Computed values

Calculations on ZrAu3 (space group I4/mmm) with MACE-MPA-0 (machine-learned potential) yield a unit cell volume of 149.5 Å³ and a number of formula units Z of 2.